Ni2AuIn2 in P3m1
functional: r²SCAN
volume: 16.8 Å3/atom

PdLaCa in I4mm
functional: r²SCAN
volume: 29.8 Å3/atom